Calculated properties

DFT-r2SCAN gives cubic perovskite cesium tin fluoride a magnetic moment of 0.00 μB/formula unit.

DFT-r2SCAN predicts that LaZnSbO (space group P4/nmm) has a magnetic moment of 0.00 μB/formula unit.

PBE+U predicts that BaAgMnF$_6$ (space group Cc) (remark: another spin order may be lower) has a magnetic moment of 4.00 μB/formula unit.

DFT (LDA) gives MnCoSn$_2$ (space group P2/m) (remark: another spin order may be lower) a magnetic moment of 2.55 μB/formula unit.

BLYP predicts that Ba$_3$Fe$_2$PbO$_9$ (space group P$\bar{3}$m1) has a magnetic moment of 7.91 μB/formula unit.

r²SCAN+U gives HgNiGe$_2$O$_6$ (space group C2/c) a magnetic moment of 0.00 μB/formula unit.

PBE+U gives Sn$_5$ZrMn$_4$O$_{15}$ (space group Cmm2) (remark: another spin order may be lower) a magnetic moment of 16.0 μB/formula unit.

DFT-r2SCAN predicts that potassium metaborate (space group Pnma) has a magnetic moment of 0.00 μB/formula unit.

DFT-r2SCAN gives FeB (space group Cmcm) a magnetic moment of 1.93 μB/formula unit.

DFT-r2SCAN predicts that BaInGe (space group P6$_3$/mmc) has a magnetic moment of 0.00 μB/formula unit.

r²SCAN+U predicts that Cu$_3$TiTa$_3$O$_{11}$ (space group R$\bar{3}$c) has a magnetic moment of 0.00 μB/formula unit.

r²SCAN+rVV10 predicts that Cd$_5$Te$_4$Se (space group R3m) has a magnetic moment of 0.00 μB/formula unit.